Calculated properties

potassium niobium oxide KNb3O8 in Cmcm, O_i
functional: r²SCAN with HSE06 band edges
zero-phonon line (ZPL) for electron capture at q = +1: 2.56 eV
E_rel (e⁻ capture at q = +1): 1.43 eV
mean phonon energy ħω for electron capture at q = +1: 76 meV
lower bound on the electron–phonon coupling strength (Huang–Rhys S) for electron capture at defect charge +1: 18.7
classical ΔE_b for nonradiative electron capture at charge +1: 0.22 eV
luminescence band maximum for radiative capture of an electron by the defect with charge +1: 1.13 eV

gallium aluminum nitride Ga3AlN4 in Pm, Co_Ga, crystallographic site 1b, atomic coordinates (0.0, 0.5, 0.5)
functional: r²SCAN with HSE06 band edges
ZPL energy for hole capture by the -1 charge state: 2.06 eV
reorganization energy for hole capture by the q = -1 defect: 0.43 eV
average phonon energy for hole capture in charge state -1: 73 meV
Huang–Rhys factor (lower bound) for hole capture in the -1 charge state: 5.8
emission peak energy for radiative hole capture in charge state -1: 1.63 eV

rock-salt CaSe, Mn_Ca
functional: r²SCAN+rVV10 with HSE06 band edges
zero-phonon line (ZPL) for electron capture at q = +1: 2.75 eV
E_rel (e⁻ capture at q = +1): 0.59 eV
mean phonon energy ħω for electron capture at q = +1: 20 meV
luminescence band maximum for radiative capture of an electron by the defect with charge +1: 2.16 eV

Ba4In2Te2Se5 in P4/mbm, Ni_In
functional: r²SCAN+rVV10 with HSE06 band edges
zero-phonon line (ZPL) for electron capture at q = 0: 1.83 eV
E_rel (e⁻ capture at q = 0): 0.40 eV
mean phonon energy ħω for electron capture at q = 0: 19 meV
lower bound on the electron–phonon coupling strength (Huang–Rhys S) for electron capture at defect charge 0: 21.7
classical ΔE_b for nonradiative electron capture at charge 0: 1.26 eV
luminescence band maximum for radiative capture of an electron by the defect with charge 0: 1.42 eV

mercury cadmium sulfide HgCdS2 in Pna21, S_Cd
functional: r²SCAN+rVV10 with HSE06 band edges
remark: further charges may be stable
ZPL energy for hole capture by the 0 charge state: 0.67 eV
reorganization energy for hole capture by the q = 0 defect: 0.35 eV
average phonon energy for hole capture in charge state 0: 21 meV
Huang–Rhys factor (lower bound) for hole capture in the 0 charge state: 17.2
classical barrier height E_b for nonradiative h⁺ capture at q = 0: 0.07 eV

indium gallium phosphide In3GaP4 in P-43m, P_i
functional: r²SCAN with HSE06 band edges
ZPL energy for hole capture by the 0 charge state: 1.02 eV
reorganization energy for hole capture by the q = 0 defect: 0.85 eV
average phonon energy for hole capture in charge state 0: 15 meV
Huang–Rhys factor (lower bound) for hole capture in the 0 charge state: 55.0
classical barrier height E_b for nonradiative h⁺ capture at q = 0: 0.01 eV

Bi2GeO5 in Cmc21, Ge vacancy
functional: r²SCAN with HSE06 band edges
ZPL energy for hole capture by the -1 charge state: 1.99 eV
classical barrier height E_b for nonradiative h⁺ capture at q = -1: 0.06 eV

bismuth scandium oxide BiScO3 in R3c, Cl_O
functional: r²SCAN with HSE06 band edges
remark: further charges may be stable
ZPL energy for hole capture by the -1 charge state: 3.38 eV
reorganization energy for hole capture by the q = -1 defect: 0.79 eV
average phonon energy for hole capture in charge state -1: 43 meV
Huang–Rhys factor (lower bound) for hole capture in the -1 charge state: 18.4
classical barrier height E_b for nonradiative h⁺ capture at q = -1: 2.12 eV
emission peak energy for radiative hole capture in charge state -1: 2.59 eV

indium gallium nitride InGa3N4 in Cm, N_Ga, Wyckoff site 2a, x = 0.5, y = 0, z = 0.5
functional: r²SCAN with HSE06 band edges
remark: further charges may be stable
zero-phonon line (ZPL) for electron capture at q = +2: 1.42 eV
E_rel (e⁻ capture at q = +2): 0.38 eV
mean phonon energy ħω for electron capture at q = +2: 70 meV
lower bound on the electron–phonon coupling strength (Huang–Rhys S) for electron capture at defect charge +2: 5.4
classical ΔE_b for nonradiative electron capture at charge +2: 0.71 eV
luminescence band maximum for radiative capture of an electron by the defect with charge +2: 1.04 eV

K2UO4 in I4/mmm, F on O's site, site 4e at 0 0 0.15
functional: r²SCAN with HSE06 band edges
ZPL energy for hole capture by the 0 charge state: 2.36 eV
average phonon energy for hole capture in charge state 0: 85 meV
emission peak energy for radiative hole capture in charge state 0: 1.41 eV

KGeH3 in P21/m, Al_Ge
functional: r²SCAN with HSE06 band edges
ZPL energy for hole capture by the -1 charge state: 2.12 eV
reorganization energy for hole capture by the q = -1 defect: 0.72 eV
average phonon energy for hole capture in charge state -1: 105 meV
classical barrier height E_b for nonradiative h⁺ capture at q = -1: 0.68 eV
emission peak energy for radiative hole capture in charge state -1: 1.40 eV
300 K emission peak width (FWHM) for capture of a VBM hole by the -1 charge state: 0.66 eV

α-SrCN2 in Pnma, Mn_Sr
functional: r²SCAN with HSE06 band edges
remark: further charges may be stable
zero-phonon line (ZPL) for electron capture at q = +1: 3.53 eV
E_rel (e⁻ capture at q = +1): 1.26 eV
mean phonon energy ħω for electron capture at q = +1: 74 meV
lower bound on the electron–phonon coupling strength (Huang–Rhys S) for electron capture at defect charge +1: 17.0
classical ΔE_b for nonradiative electron capture at charge +1: 1.02 eV
luminescence band maximum for radiative capture of an electron by the defect with charge +1: 2.26 eV